DFT results

CsH [P6_3/mmc] | LDA | volume of the conventional unit cell 111.0 Å³ | number of atoms in the cell 4
V2O5 [P3_112] | r2SCAN | cell volume (21 atoms) 315.8 Å³
BiSn8Ba3 [P3m1] | r2SCAN | unit-cell volume (Z = 1) 394.7 Å³
Ge7C [P3m1] | GFN1-xTB (tight binding) | volume of the conventional unit cell 343.8 Å³ | number of atoms in the cell 16
Fe2PtCo [Pmmm] | EAM (force field) | volume of the unit cell 47.75 Å³ | number of formula units Z 1
Hg2RbF8 [C2/m] | r2SCAN+rVV10 | volume of the conventional unit cell (22 atoms) 407.2 Å³
SrCu2GeS4 [P3221] | SevenNet-l3i5 (machine-learned potential) | volume of the conventional unit cell 507.2 Å³ | number of formula units Z 3
ZrGeO4 [Pmn2_1] | CHGNet 0.3.0 (machine-learned potential) | volume of the conventional unit cell (12 atoms) 138.0 Å³
Ac2SrS2H4 [I4/mmm] | PBEsol+D3(BJ)+SOC | volume of the conventional unit cell (Z = 2) 306.0 Å³
SnS2 [I-42d] | revTPSS (remark: doubtful: it relaxed to a cell whose proportions differ from the given one's by over 8%) | cell volume V 353.0 Å³ | number of atoms in the cell 12 | volume per atom 29.42 Å³
InRhSr2Ba [P4/mmm] | r2SCAN | unit cell volume (5 atoms) 179.5 Å³
MnPtPdNi [Pmmm] | PET-OMat-S (machine-learned potential) | cell volume V (Z = 1) 55.51 Å³